Simulation summary

formula, space group, case, theory, remark, result
CuIr2MgSc4, R-3m, -, DFT (r2SCAN), -, states at the Fermi level per eV per atom of its element (Sc 3d) 0.62; states at the Fermi level per eV per atom of its element (Ir 5d) 0.35; states at the Fermi level per eV per atom of its element (Cu 3d) 0.18
Zr6C3O2, C2/m, -, DFT (r2SCAN), "metallic, and in good metals electrons carry most of the heat", electronic thermal conductivity by Wiedemann Franz at 300 K 24 W/(m K); bulk over shear modulus 1.64; longitudinal sound speed 7.18 km/s; transverse sound speed 4.16 km/s; mean sound speed 4.62 km/s; Debye temperature 574 K; minimum lattice thermal conductivity 1.5 W/(m K)
AlB3N4, P-4m2, "(001) plane strained biaxially by +3.6%, remaining dimensions unchanged", hybrid DFT (HSE06), -, computed smallest direct gap 4.622 eV
Rh4GdB4, P4_2/nmc, -, DFT (r2SCAN), -, largest spin moment within a sphere 7.02 μB
Ag2BiSbSe4, Imma, Te on Sb's site, r²SCAN with HSE06 band edges, further charges may be stable, unpaired electrons (charge +1) 0.00; unpaired electrons (charge 0) 1
SnTe3, P4/nmm, -, LDA+SOC, -, density of states within about 0.2 eV of the Fermi level 0.448 states/eV per atom
InGd3O6 (21-34), R-3, -, DFT (r2SCAN), -, surface energy 1.24 J/m2
GdLi2IO6, R-3, -, DFT (r2SCAN), -, nearest neighbours (I–O) 1.88 Å; nearest neighbours (Li–O) 1.96 Å; nearest neighbours (Gd–O) 2.31 Å
ScCo2CP, Cmcm, -, DFT (r2SCAN), -, permittivity at 633 nm (ε1) 2.5; permittivity at 633 nm (ε2) 22
calcium metavanadate (CaV2O6), P-31m, -, DFT (r2SCAN), -, hole mass (in the ab plane) 2.4 m_e; hole mass (along c) 1.7 m_e
BaSrCa2Pt, P4/mmm, -, DFT (r2SCAN), -, electrons outside the atoms per formula unit 0.22
Sn2ZrS6, R-3, -, vdW-DF, -, computed smallest direct gap 0.689 eV
Pd4SrSbP2, P4/mmm, -, DFT (r2SCAN), -, permittivity at 633 nm (ε1) -3.9; permittivity at 633 nm (ε2) 8.4
Y8S7, Fm-3m, -, DFT (r2SCAN), -, bulk modulus 90 GPa
P2TeSe6, R3, -, r²SCAN+SOC, "The undoped crystal's own electrons and holes change the coefficient by 10 μV/K or more up to 10¹⁸ per cm³ at 900 K, and the second set's often at heavier doping and lower temperature too. Those values hang on the gap, and on giving electrons and holes the same relaxation time. r2SCAN usually makes a gap too narrow. HSE06 gives these bands a gap of 1.58 eV", undoped Seebeck coefficient with scattering by density of states (900 K) 179 μV/K
MnNaRb2F6 (100), I4/mmm, 11.7 Å thick layer, HISS, -, computed band gap 4.85 eV
Au6Y2Ca, P6/mmm, -, DFT (r2SCAN), -, states at the Fermi level 0.55 per eV per atom
GaP/Si(001) heterojunction with Mg replacing an interfacial Si atom, -, 1.69×10¹⁴ cm⁻², hybrid DFT (HSE06), -, "energy relative to the main interface site (in place of Si, in the interior of Si) 1.54 eV; energy relative to the main interface site (in place of Si, in the first atomic layer of Si) 0.00 eV"
NpTh2K3N6, C2/m, -, DFT (r2SCAN), -, volume 18.3 Å³/atom
InNa3Rb2Br6, C2/m, -, r²SCAN+rVV10, -, field gradient Vzz (Rb) -3.17 ×10²¹ V/m²; field gradient's asymmetry (Rb) 0.15; quadrupole coupling size (Rb) 10.2 MHz; highest NQR line (Rb) 5.14 MHz; field gradient Vzz (In) -1.77 ×10²¹ V/m²; field gradient's asymmetry (In) 0.03
Ba3SiBr2, C2/m, -, r²SCAN+rVV10, -, energy above hull 0.0 meV/atom; cohesive energy 3.94 eV/atom; density 4.26 g/cm³
SnAu2BaSi, P4/nmm, -, DFT (r2SCAN), -, nearest neighbours (Au–Si) 2.49 Å; nearest neighbours (Au–Sn) 2.92 Å; nearest neighbours (Ba–Au) 3.47 Å
manganese(II) sulfide (MnS), P6_3/mmc, (21-30) slab, DFT (r2SCAN), -, surface energy 0.67 J/m2
IrOsEuSi2, I-4m2, -, DFT (r2SCAN), -, plasma frequency 3.77 eV; rms Fermi velocity 3.87 ×10⁵ m/s; resistivity times mean free path 14.8 ×10⁻¹⁶ Ω m²; lowest plasma frequency 3.33 eV; highest plasma frequency 4.51 eV; resistivity times mean free path along best axis 10.6 ×10⁻¹⁶ Ω m²